Computed values

- Mg3La3Cu2AuZn3 [Imm2]: r2SCAN+SOC unit cell volume (Z = 2) 516.4 Å³
- Ca4Y3ScSe8 [R-3m]: r2SCAN unit cell volume (hexagonal axes, 48 atoms) 1167 Å³, volume per atom 24.31 Å³
- CsCuHfSe2S [Cmcm]: r2SCAN+rVV10 unit cell volume (24 atoms) 596.4 Å³
- Ba2SrMn2O8 [R-3m]: PET-OMat-S (machine-learned potential) unit cell volume (hexagonal axes) 613.4 Å³, number of formula units Z 3
- Pb2ScNbO6 [Pmm2]: rev-vdW-DF2 unit cell volume (Z = 1) 138.6 Å³
- Li2SnSeS2 [Cmc21]: HSE06 unit cell volume (Z = 4) 561.8 Å³
- GaB7N7P [Imm2]: PBE+D3(BJ) unit cell volume (Z = 2) 334.8 Å³
- Fr3Ra2SbBr4 [P4/mmm]: r2SCAN+rVV10 unit cell volume (10 atoms) 402.3 Å³, volume per atom 40.23 Å³
- CaZn2GaAl [F222]: HSE06 unit cell volume 387.1 Å³, number of atoms in the cell 20
- Pd8Tl [I4/mmm]: MACE-MPA-0 (machine-learned potential) unit cell volume 292.2 Å³, number of formula units Z 2, volume per atom 16.23 Å³
- Mg2FeAl3S8 [R3m]: r2SCAN unit cell volume (hexagonal axes, Z = 3) 790.9 Å³, volume per atom 18.83 Å³
- YAgSTe [Pmm2]: WC unit cell volume (4 atoms) 98.53 Å³
- klockmannite CuSe [P63/mmc]: BEEF-vdW unit cell volume 255.4 Å³, number of formula units Z 6
- ErAgSi [P-62m]: PBEsol unit cell volume (Z = 3) 172.9 Å³
- CoPb3Bi [P42/mnm]: PBE unit cell volume (20 atoms) 538.2 Å³, volume per atom 26.91 Å³
- BaMo4P4 [Cmmm]: PBE unit cell volume (18 atoms) 350.3 Å³
- Co2CuAl2 [I4mm]: PBEsol unit cell volume 114.0 Å³, number of atoms in the cell 10, volume per atom 11.40 Å³
- RbGeCl3 [P21/m]: r2SCAN+rVV10 unit cell volume 295.6 Å³, number of formula units Z 2, volume per atom 29.56 Å³
- GePbCSn [P3m1]: rev-vdW-DF2 unit cell volume (8 atoms) 185.1 Å³
- Y2IrCuC [P4/mmm]: HSE06 unit cell volume (5 atoms) 93.70 Å³, volume per atom 18.74 Å³
- Pb5CdS6 [P-3m1]: PBEsol unit cell volume (12 atoms) 295.3 Å³, volume per atom 24.61 Å³
- In8MoSSe6 [P3m1]: rVV10 unit cell volume (Z = 1) 470.0 Å³
- LaIr2Si2 [I4/mmm]: PBE unit cell volume (Z = 2) 178.2 Å³
- Heusler ScCu2Al: r2SCAN unit cell volume 233.6 Å³, number of atoms in the cell 16, volume per atom 14.60 Å³
- RaEuAgS3 [C2/m]: r2SCAN+rVV10 unit cell volume (Z = 4) 622.8 Å³, volume per atom 25.95 Å³
- ordered SrSe0.25Te0.5S0.25 [Cmmm]: PET-OMat-S (machine-learned potential) unit cell volume 544.3 Å³, number of atoms in the cell 16, volume per atom 34.02 Å³
- Sr2HfTe4 [Pbam]: r2SCAN+rVV10 unit cell volume (Z = 2) 484.4 Å³
- Sc5Sn3 [P63/mcm]: r2SCAN unit cell volume (Z = 2) 374.6 Å³
- Pd2HfTl [Fm-3m]: r2SCAN unit cell volume (16 atoms) 286.4 Å³
- Ga2PSb [P3m1]: HISS unit cell volume 383.9 Å³, number of formula units Z 4
- MgTeF6 [R-3]: r2SCAN unit cell volume (hexagonal axes, Z = 3) 343.7 Å³
- PbCdS2 [P3m1]: PET-OMat-S (machine-learned potential) unit cell volume (Z = 1) 123.3 Å³